{"formula": "Na3Rh2NpS6 (sodium rhodium neptunium sulfide)", "sg": "C2/m", "xc": "r2SCAN", "E_above_hull [meV/atom]": 48, "cohesion energy [eV/atom]": 4.25, "D_calc [g/cm³]": 5.07, "E_form (SOC) [eV/atom]": -1.223}
{"formula": "NaTlPu2Cl8 (sodium thallium plutonium chloride)", "sg": "P2/m", "xc": "r²SCAN+rVV10", "E_above_hull [meV/atom]": 92, "cohesion energy [eV/atom]": 3.94, "D_calc [g/cm³]": 4.57, "E_form (SOC) [eV/atom]": -2.124}
{"formula": "AgAlF5 (silver aluminum fluoride)", "sg": "Immm", "xc": "r2SCAN", "E_above_hull [meV/atom]": 61, "cohesion energy [eV/atom]": 4.27, "D_calc [g/cm³]": 4.24}
{"formula": "KSrNpBr6 (potassium strontium neptunium bromide)", "sg": "P-31c", "xc": "r²SCAN+U", "E_above_hull [meV/atom]": 37, "D_calc [g/cm³]": 3.90}
{"formula": "kieserite-type MnSeO4·H2O", "experiment": "density 3.48 g/cm³ (kieserite type, X-ray density)", "xc": "r²SCAN+U", "E_above_hull [meV/atom]": 22, "D_calc [g/cm³]": 3.45}
{"formula": "Cs2NaAlSb2 (cesium sodium aluminum antimonide)", "sg": "Ibam", "xc": "r²SCAN+rVV10", "E_above_hull [meV/atom]": 0.0, "cohesion energy [eV/atom]": 2.65, "D_calc [g/cm³]": 4.25, "E_form (SOC) [eV/atom]": -0.646}
{"formula": "KBaRhH6 (potassium barium rhodium hydride)", "sg": "F-43m", "xc": "r2SCAN", "E_above_hull [meV/atom]": 0.0, "cohesion energy [eV/atom]": 3.07, "D_calc [g/cm³]": 3.69}
{"formula": "Cs5CuO2Se", "sg": "P4/mmm", "xc": "r²SCAN+rVV10", "E_above_hull [meV/atom]": 9, "cohesion energy [eV/atom]": 3.06, "D_calc [g/cm³]": 4.40}